compound, symmetry, theory, remark, result
MoV₂Ge₂, P4/mbm, PET-OMAD-S (machine-learned potential), -, conventional cell volume 141.0 Å³; number of atoms in the cell 10
Os₂Pa, C222₁, DFT-r2SCAN, -, conventional cell volume 857.8 Å³; number of formula units Z 16; volume per atom 17.87 Å³
CuSeS, P2₁3, DFT-r2SCAN, -, conventional cell volume 211.9 Å³; number of formula units Z 4; volume per atom 17.66 Å³
Cd5Se4S, P3m1, r2SCAN+rVV10, -, conventional cell volume 554.2 Å³; number of atoms in the cell 20
Sn₂Ru, I4/mcm, PET-OMat-S (machine-learned potential), -, conventional cell volume (12 atoms) 241.0 Å³
3C-SiC, F4̄3m, PET-OMat-S+D3(BJ) (machine-learned potential), -, conventional cell volume (8 atoms) 82.04 Å³
Pd₄La₂CaSrAs₄, C2/m, DFT-PBEsol, -, conventional cell volume (24 atoms) 523.6 Å³
B2 AuZn, Pm-3m, PET-OMAD-S (machine-learned potential), -, conventional cell volume (2 atoms) 30.53 Å³; volume per atom 15.27 Å³
GaInSb₂, Cm, MACE-MPA-0 (machine-learned potential), -, conventional cell volume (16 atoms) 524.8 Å³
ScZrRuIn, P4mm, DFT-PBEsol, -, conventional cell volume 75.88 Å³; number of atoms in the cell 4
Mg₂K₂Si₂O₇, P3̄1m, r2SCAN+rVV10, -, conventional cell volume 145.9 Å³; number of atoms in the cell 13
HfZr2TiN4, Cmme, DFT-PBEsol, -, conventional cell volume 355.9 Å³; number of atoms in the cell 32
Zr2Ti2Ru, R-3m, DFT-HSE06, -, "conventional cell volume (hexagonal axes, 15 atoms) 275.6 Å³"
AuAgPd₂Sb₈, I4/mmm, DFT-r2SCAN, -, conventional cell volume (Z = 2) 606.4 Å³
Sc3S4, I4/mmm, DFT-r2SCAN, -, conventional cell volume 275.9 Å³; number of formula units Z 2
InRhRuSb₄, Pc, r2SCAN+rVV10, -, conventional cell volume (70 atoms) 1574 Å³; volume per atom 22.48 Å³
NbTaLi₂O₆, Amm2, PET-OMat-S (machine-learned potential), -, conventional cell volume 287.9 Å³; number of atoms in the cell 20; volume per atom 14.40 Å³
LaO₃H₃, Pmn2₁, r2SCAN+D4, -, conventional cell volume (14 atoms) 149.9 Å³
Al(C2N3)(CN2), Pmma, r2SCAN+rVV10, -, conventional cell volume (18 atoms) 318.1 Å³
AlAg, R3̄m, EAM (force field), doubtful: it relaxed to a cell whose proportions differ from the given one's by over 8%, conventional cell volume (hexagonal axes) 99.84 Å³; number of atoms in the cell 6
TiSr₄GeO₈, Cmmm, MACE-MPA-0 (machine-learned potential), -, conventional cell volume 381.9 Å³; number of atoms in the cell 28
AgNa₂Au, I4̄m2, DFT-PBEsol, -, conventional cell volume 157.7 Å³; number of formula units Z 2
PbMg₂SiP₄, I4̄, r2SCAN+D3(BJ), -, conventional cell volume (16 atoms) 369.9 Å³; volume per atom 23.12 Å³
InAuSTe, I2₁2₁2₁, DFT-PBEsol, -, conventional cell volume 444.3 Å³; number of atoms in the cell 16; volume per atom 27.77 Å³